Computed values

formula	space group	theory	result
monoclinic Pa2 Rh1 Se6 Tl3	No. 12	r2SCAN+rVV10	mean Bader charge (Tl) 0.50 e; mean Bader charge (Rh) -0.19 e; mean Bader charge (Pa) 2.03 e; mean Bader charge (Se) -0.89 e
triclinic C10H28N32O8	No. 2	r2SCAN+rVV10	mean Bader charge (C) 1.42 e; mean Bader charge (H) 0.53 e; mean Bader charge (O) -0.91 e; mean Bader charge (N) -0.68 e
tetragonal Hf1 Mo1 Sn4	No. 140	r²SCAN	mean Bader charge (Hf) 1.33 e; mean Bader charge (Mo) -0.13 e; mean Bader charge (Sn) -0.30 e
tetragonal Bi1 In2 Pt9	No. 123	r²SCAN	mean Bader charge (Pt) -0.37 e; mean Bader charge (In) 1.14 e; mean Bader charge (Bi) 1.07 e